Simulation summary

Within r2SCAN, a dilute Ta-on-W substitution (Ta_W) in δ-tungsten mononitride (#187) is found to have a ΔH_sol at saturation of -0.56 eV and a volume difference relative to the pure host of 1.1 Å³ per solute atom.
Within PBEsol, the Al5Ni3Pt2 (101) surface (#123) (t_film = 8.7 Å) is found to have a work function φ of 4.33 eV.
A P-on-N substitution (P_N) (next to 3 Ga and 1 In) in Ga3InN2As2 (#160) (1 in every 8 substituted) was studied in r2SCAN, where its lattice parameter a equals 3.673 Å, its lattice parameter c equals 37.69 Å, its average nearest-neighbor distance at the 4-coordinate dopant site equals 2.455 Å and its change in average atomic volume equals 2.836 %.
GaNi4La2P3 (#115) was studied in r2SCAN, where its formation energy per atom equals -0.97 eV per atom.
Within PBEsol, KCoF3 (potassium cobalt fluoride) (#123) (remark: doubtful: it relaxed to a cell whose proportions differ from the given one's by over 8%) is found to have a formation energy per atom of -2.15 eV per atom.
Within MACE-MPA-0 (machine-learned potential), AgAuTi4 (#123) is found to have a volume of 17.2 Å³/atom.
RuTi2Zr2 (#166) was studied in HSE06, where its frequency of the lowest Γ-point optical mode (negative values denote imaginary frequencies) equals 162.4 cm⁻¹.
Mg3In2S6 (R3) was studied in r²SCAN and r²SCAN+rVV10 (remark: signs depend on the cell's orientation), where its ionic part of the EO coefficient r13 equals 1.17 pm/V, its ionic part of the EO coefficient r11 equals -0.33 pm/V, its ionic part of the EO coefficient r33 equals 0.33 pm/V, its ionic part of the EO coefficient r51 equals 0.13 pm/V, its ionic part of the EO coefficient r22 equals -0.11 pm/V and its ionic part of the EO coefficient r41 equals 0.08 pm/V.
CrAsTe (P213) was studied in r²SCAN shifted to the HSE06 gap, where its long-wavelength index of refraction equals 4.00, its high-frequency dielectric constant ε_∞ equals 16.0, its index of refraction at 589 nm equals 4.96, its direct optical absorption onset E_onset at 1 μm⁻¹ equals 1.41 eV, its computed absorption onset relative to the band gap equals 0.37 eV and its direct optical absorption onset E_onset at 10 μm⁻¹ equals 1.72 eV.
Within r²SCAN+D4, AlB2-type manganese diboride is found to have a lattice parameter a of 2.996 Å and a lattice parameter c of 2.998 Å. Experimentally, it has a = 3.008 Å (C32).
SnSc2YN (#123) was studied in r2SCAN, where its volume equals 19.1 Å³/atom.
Within r²SCAN with HSE06 band edges, a F-on-S substitution (F_S) in hexagonal yttrium oxysulfide (#164) (in the growth regime where the defect forms most readily) is found to have a ΔE_f(q = +1) with the Fermi energy at the VBM of -2.64 eV.
Within r²SCAN with HSE06 band edges, Se vacancy in Y4TiO4Se4 (C2/m) (site 4i at 0.12 0 0.63, in the growth that favours it most) (remark: further charges may be stable; By its imaginary polar vibration the perfect crystal would distort at 0 K, and these numbers are for the undistorted form) is found to have a ΔE_f(q = +2) with the Fermi energy at the VBM of -1.61 eV, a ΔE_f(q = +1) with the Fermi energy at the VBM of -0.43 eV and a ΔE_f(q = 0) with the Fermi energy at the VBM of 0.76 eV.
Within HSE06, Ti2Sr3O6 (#71) is found to have a computed VBM–CBM gap of 0.00 eV.
TeAsCl (#156) was studied in HSE06+D3, where its volume equals 26.8 Å³/atom.
Within HSE06, MnCo3Pt2Ni2 (P-4m2) (at 16 GPa) is found to have a mean density of states in a window of roughly ±0.2 eV centred on E_F of 0.344 states/eV per atom, a spin polarization near the Fermi level of -34.26 % and a maximum local spin moment of 3.982 μ_B.